Computed values

Q: What does r2SCAN+rVV10 give for KCu₃Te₃ (space group Immm)?
A: The volumetric mass density is 5.57 g/cc, the energy relative to competing phases is 10 meV atom⁻¹, the cohesion energy is 3.34 eV atom⁻¹ and the density of states at the Fermi level is 0.33 per eV per atom.

Q: What does r2SCAN+rVV10 give for Li2TeO4 (space group Cmmm)?
A: The volumetric mass density is 4.44 g/cc and the cohesion energy is 4.11 eV atom⁻¹.
When Li2TeO4 (tetragonal, distorted inverse spinel, P4122) is measured, the density is 4.48 g/cm³ (measured density).

Q: What does r2SCAN+D4 give for TeSe₂ (space group C2/m)?
A: The volumetric mass density is 5.53 g/cc and the energy relative to competing phases is 25 meV atom⁻¹.

Q: What does r2SCAN+rVV10 give for MoCl3 (space group P-1)?
A: The volumetric mass density is 3.71 g/cc and the cohesion energy is 3.75 eV atom⁻¹.
In experiments on MoCl3 (α, C2/m), the density is 3.74 g/cm³.

Task: estimate the r2SCAN+rVV10 result for LaPtSi (space group P6̄m2).
Answer: volumetric mass density 9.03 g/cc, energy relative to competing phases 35 meV atom⁻¹, cohesion energy 6.25 eV atom⁻¹ and density of states at the Fermi level 0.67 per eV per atom

Task: estimate the r2SCAN+rVV10 result for TlSmTe2 (space group R-3m).
Answer: volumetric mass density 7.22 g/cc and energy relative to competing phases -41 meV atom⁻¹
In the lab, it shows a density of 7.08 g/cm³ (α-NaFeO2 type, X-ray density).

Task: estimate the r2SCAN+rVV10 result for RuVN (space group P3m1).
Answer: volumetric mass density 9.03 g/cc, energy relative to competing phases 137 meV atom⁻¹, cohesion energy 6.29 eV atom⁻¹ and density of states at the Fermi level 0.42 per eV per atom

Task: estimate the PBEsol result for InSnTe (space group P3m1).
Answer: volumetric mass density 6.84 g/cc and density of states at the Fermi level 0.52 per eV per atom

Task: estimate the r2SCAN+rVV10 result for InBF₄ (space group Pnma).
Answer: volumetric mass density 3.78 g/cc and cohesion energy 4.82 eV atom⁻¹

Task: estimate the r2SCAN result for PdAuSn2 (space group P-3m1).
Answer: volumetric mass density 10.52 g/cc, energy relative to competing phases -9 meV atom⁻¹, cohesion energy 3.81 eV atom⁻¹ and density of states at the Fermi level 0.32 per eV per atom

Q: What does r2SCAN+rVV10 give for RbNaO (space group P6₃/mmc)?
A: The volumetric mass density is 3.73 g/cc and the cohesion energy is 2.80 eV atom⁻¹.

Q: What does r2SCAN+rVV10 give for Ba₃N (space group P6₃/mcm)?
A: The volumetric mass density is 3.96 g/cc and the cohesion energy is 3.35 eV atom⁻¹.